{"formula": "AuAlTe", "sg": "C2/m, #12", "xc": "r²SCAN+rVV10", "molar heat capacity at constant volume at 50 K [J/(mol K)]": 30.9, "molar heat capacity at constant volume at 100 K [J/(mol K)]": 50.1, "molar heat capacity at constant volume at 200 K [J/(mol K)]": 65.4, "molar heat capacity at constant volume at 298 K [J/(mol K)]": 69.9, "molar heat capacity at constant volume at 600 K [J/(mol K)]": 73.5, "molar heat capacity at constant volume at 1000 K [J/(mol K)]": 74.4}
{"formula": "CsNH₂SO₃ (cesium sulfamate)", "sg": "P2₁/c, #14", "xc": "DFT-r2SCAN", "molar heat capacity at constant volume at 50 K [J/(mol K)]": 44.8, "molar heat capacity at constant volume at 100 K [J/(mol K)]": 66.4, "molar heat capacity at constant volume at 200 K [J/(mol K)]": 92.0, "molar heat capacity at constant volume at 298 K [J/(mol K)]": 112.8, "molar heat capacity at constant volume at 600 K [J/(mol K)]": 151.2, "molar heat capacity at constant volume at 1000 K [J/(mol K)]": 172.0}
{"formula": "LiLa₄NiO₈", "sg": "Cmmm, #65", "xc": "r²SCAN+U", "molar heat capacity at constant volume at 50 K [J/(mol K)]": 56, "molar heat capacity at constant volume at 100 K [J/(mol K)]": 140, "molar heat capacity at constant volume at 200 K [J/(mol K)]": 241, "molar heat capacity at constant volume at 298 K [J/(mol K)]": 287, "molar heat capacity at constant volume at 600 K [J/(mol K)]": 330, "molar heat capacity at constant volume at 1000 K [J/(mol K)]": 342}
{"formula": "CaZn₁₁", "sg": "I4₁/amd, #141", "xc": "DFT-r2SCAN", "molar heat capacity at constant volume at 50 K [J/(mol K)]": 104, "molar heat capacity at constant volume at 100 K [J/(mol K)]": 214, "molar heat capacity at constant volume at 200 K [J/(mol K)]": 272, "molar heat capacity at constant volume at 298 K [J/(mol K)]": 287, "molar heat capacity at constant volume at 600 K [J/(mol K)]": 296, "molar heat capacity at constant volume at 1000 K [J/(mol K)]": 298}
{"formula": "SrCaCoN₂", "sg": "C2/m, #12", "xc": "DFT-r2SCAN", "molar heat capacity at constant volume at 50 K [J/(mol K)]": 20.5, "molar heat capacity at constant volume at 100 K [J/(mol K)]": 53.0, "molar heat capacity at constant volume at 200 K [J/(mol K)]": 89.0, "molar heat capacity at constant volume at 298 K [J/(mol K)]": 104.5, "molar heat capacity at constant volume at 600 K [J/(mol K)]": 119.0, "molar heat capacity at constant volume at 1000 K [J/(mol K)]": 122.5}
{"formula": "In₃SnO₆", "sg": "R3̄, #148", "xc": "DFT-r2SCAN", "molar heat capacity at constant volume at 50 K [J/(mol K)]": 36, "molar heat capacity at constant volume at 100 K [J/(mol K)]": 96, "molar heat capacity at constant volume at 200 K [J/(mol K)]": 174, "molar heat capacity at constant volume at 298 K [J/(mol K)]": 208, "molar heat capacity at constant volume at 600 K [J/(mol K)]": 238, "molar heat capacity at constant volume at 1000 K [J/(mol K)]": 245}
{"formula": "B2 rhodium aluminide (RhAl)", "sg": "Pm3̄m, #221", "xc": "DFT-r2SCAN", "molar heat capacity at constant volume at 50 K [J/(mol K)]": 6.2, "molar heat capacity at constant volume at 100 K [J/(mol K)]": 22.0, "molar heat capacity at constant volume at 200 K [J/(mol K)]": 38.8, "molar heat capacity at constant volume at 298 K [J/(mol K)]": 44.2, "molar heat capacity at constant volume at 600 K [J/(mol K)]": 48.4, "molar heat capacity at constant volume at 1000 K [J/(mol K)]": 49.4}
{"formula": "Na3NpO4", "sg": "Fmmm", "xc": "DFT-r2SCAN", "molar heat capacity at constant volume at 50 K [J/(mol K)]": 27.2, "molar heat capacity at constant volume at 100 K [J/(mol K)]": 78.4, "molar heat capacity at constant volume at 200 K [J/(mol K)]": 143.2, "molar heat capacity at constant volume at 298 K [J/(mol K)]": 168.8, "molar heat capacity at constant volume at 600 K [J/(mol K)]": 190.4, "molar heat capacity at constant volume at 1000 K [J/(mol K)]": 196.0}